First-principles data

r2SCAN predicts that In3As2Sb in P31m has a unit cell volume of 368.2 Å³ and a number of formula units Z of 2. rev-vdW-DF2 gives SbN<sub>9</sub> in R-3, No. 148 a conventional cell volume (hexagonal axes, Z = 6) of 854.0 Å³. PBE predicts that spinel FeCr<sub>2</sub>S<sub>4</sub> in Fd-3m, No. 227 has a volume of the unit cell (56 atoms) of 969.4 Å³ and a volume per atom of 17.31 Å³. r2SCAN predicts that Pd<sub>7</sub>TlGe<sub>2</sub> in C2/m, No. 12 has a unit cell volume (Z = 2) of 314.0 Å³. PET-OMat-S+D3(BJ) (machine-learned potential) predicts that Ca<sub>6</sub>ZrSe<sub>8</sub> in Fm-3m, No. 225 has a unit cell volume (60 atoms) of 1583 Å³. SevenNet-l3i5 (machine-learned potential) predicts that KAlBiH in P3m1, No. 156 has a unit cell volume of 111.3 Å³ and a number of atoms in the cell of 4. MACE-MPA-0 (machine-learned potential) predicts that double perovskite Ba<sub>2</sub>YSbO<sub>6</sub> in Fm-3m, No. 225 has a unit cell volume (Z = 4) of 619.9 Å³. PET-MAD-S 1.6 (machine-learned potential) predicts that CdZn5 in P-62m (remark: doubtful: it relaxed to a cell whose proportions differ from the given one's by over 8%) has a unit cell volume (6 atoms) of 93.93 Å³. LDA predicts that rock salt ZnO in Fm-3m, No. 225 has a conventional cell volume (Z = 4) of 74.32 Å³. r2SCAN predicts that CaC2-III in C2/m has a volume of the unit cell of 194.9 Å³, a number of atoms in the cell of 12 and a volume per atom of 16.24 Å³. r²SCAN+rVV10 gives Hg<sub>3</sub>Se<sub>2</sub>Br<sub>2</sub> in C2/m, No. 12 a unit cell volume of 1617 Å³ and a number of formula units Z of 8. r²SCAN+rVV10 gives Ga7As5Se3 in P213 a unit-cell volume (60 atoms) of 1392 Å³. r2SCAN predicts that Ni<sub>2</sub>B in Fddd, No. 70 has a volume of the unit cell (Z = 16) of 409.9 Å³. OFR2 gives Ta<sub>2</sub>W<sub>5</sub> in R-3m, No. 166 a volume of the unit cell (hexagonal axes) of 340.5 Å³, a number of formula units Z of 3 and a volume per atom of 16.21 Å³. rev-vdW-DF2 gives NaBaP<sub>3</sub>O<sub>9</sub> in P2<sub>1</sub>2<sub>1</sub>2<sub>1</sub>, No. 19 a unit-cell volume of 787.4 Å³, a number of formula units Z of 4 and a volume per atom of 14.06 Å³. PET-OMat-S (machine-learned potential) predicts that Sn<sub>3</sub>HfO<sub>8</sub> in Immm, No. 71 has a unit cell volume (Z = 2) of 303.9 Å³. MACE-MPA-0 (machine-learned potential) predicts that Ta<sub>2</sub>MoMn in Fm-3m, No. 225 has a cell volume V (Z = 4) of 251.7 Å³. PBEsol predicts that TiRhCoZn in F-43m, No. 216 has a unit cell volume (Z = 4) of 203.7 Å³ and a volume per atom of 12.73 Å³. MACE-MPA-0 (machine-learned potential) gives Na<sub>2</sub>Pt in P6<sub>3</sub>/mmc, No. 194 a unit cell volume of 128.9 Å³ and a number of atoms in the cell of 6. r2SCAN gives LuAgTe<sub>2</sub> in P-42<sub>1</sub>m, No. 113 a cell volume (8 atoms) of 229.6 Å³ and a volume per atom of 28.70 Å³. TM predicts that CaY2Cu in P4/mmm has a cell volume V of 113.1 Å³ and a number of formula units Z of 1. r2SCAN predicts that BeSiP2 in Pna21 has a conventional cell volume of 267.2 Å³, a number of formula units Z of 4 and a volume per atom of 16.70 Å³. MACE-MPA-0 (machine-learned potential) predicts that MoGeSi in I4mm has a volume of the conventional unit cell (6 atoms) of 86.86 Å³. MS0 gives Sr<sub>2</sub>ScAgF<sub>8</sub> in I4/mmm, No. 139 a volume of the unit cell (24 atoms) of 351.9 Å³.